| crystal | symmetry | case | method | result |
|---|---|---|---|---|
| monoclinic AlNbO4 | C2/m | holes | r2SCAN + SOC | Seebeck coefficient at 300 K (doping 1e+18 per cm³) 736 μV/K; Seebeck coefficient at 300 K (doping 1e+19 per cm³) 538 μV/K; Seebeck coefficient at 300 K (doping 1e+20 per cm³) 342 μV/K; Seebeck coefficient at 300 K (doping 1e+21 per cm³) 158 μV/K |
| CuAu-ordered InGaP2 | P-4m2 | electrons | HSE06 + SOC | Seebeck coefficient at 300 K (doping 1e+18 per cm³) -226 μV/K; Seebeck coefficient at 300 K (doping 1e+19 per cm³) -89 μV/K; Seebeck coefficient at 300 K (doping 1e+20 per cm³) -57 μV/K |